First-principles data

Calculations on the hafnium nickel aluminum carbide Hf3NiAl2C (Fd-3m) with DFT-r2SCAN yield an intensity reflection coefficient at 450 nm of 50 %, an intensity reflection coefficient at 550 nm of 51 %, an intensity reflection coefficient at 633 nm of 54 % and an intensity reflection coefficient at 650 nm of 56 %.
With DFT-r2SCAN, we obtain for SrMgSF2 (P4mm) a ∂Eg/∂p of 97.1 meV/GPa, a theoretical volumetric deformation potential of the energy gap of -5.70 eV, a theoretical aV (lowest direct gap) of -5.70 eV and a bulk modulus −V(∂P/∂V) of 58.7 GPa.
Calculations on RbBa3Ca12Nb16O48 (Fm-3) with DFT-r2SCAN yield a mass density of 5.31 g/cm³, an E_compound − E_competing phases of 55 meV per atom, a cohesive energy of 6.43 eV per atom and an electronic density of states at the Fermi level N(EF) of 0.29 per eV per atom.
With r2SCAN+rVV10 with HSE06 band edges, we obtain for Li on Zn's site in ZnTe (F-43m) (in the growth that favours it most) a formation energy with the Fermi level at midgap of -0.18 eV.
With r2SCAN+U+rVV10, we obtain for the nickel tungsten oxide NiW2O7 (Cc) a mass density of 8.10 g/cm³.
Calculations on Hf8CN4 (R-3m) with DFT-r2SCAN yield a L* of 77, an a* (CIELAB colour) of 2, a yellowness (b*) of 2 and a CIELAB chroma C* of 3.
With DFT-PBEsol, we obtain for intermetallic Ta2W (C2/m) (remark: without LO-TO splitting) a highest phonon wavenumber at q = 0 (without LO–TO splitting) of 191 cm^-1.
Calculations on intermetallic Co4Zn (I4/m) (120° spin-spiral state) with DFT-PBEsol yield a magnetization M of 0.00 μB per atom.